Computed values

ZnNi2V2O8 [Cmce] by r²SCAN+rVV10 => unit cell volume 550.4 Å³, number of atoms in the cell 52, volume per atom 10.59 Å³
AlFeSi2 [Cmcm, orthorhombic] by r2SCAN => conventional cell volume 204.5 Å³, number of atoms in the cell 16
Mg4Se2STe [I-42m, tetragonal] by r2SCAN => cell volume V 430.2 Å³, number of formula units Z 2
AlCs3F6 [I4/mmm, tetragonal] by r2SCAN => unit cell volume (20 atoms) 401.6 Å³
Au4Ta3 [P4/nmm, tetragonal] by r2SCAN => unit cell volume 246.0 Å³, number of atoms in the cell 14, volume per atom 17.57 Å³
GaCr [Fd-3m, cubic] by HISS => volume of the conventional unit cell 257.9 Å³, number of atoms in the cell 16, volume per atom 16.12 Å³
Sn3S4Se2 [R3, rhombohedral] by HSE06+D3 => unit cell volume (hexagonal axes, 27 atoms) 662.5 Å³
Sr2Ag2ZrS5 [C2/m] by r2SCAN => volume of the conventional unit cell (20 atoms) 451.0 Å³, volume per atom 22.55 Å³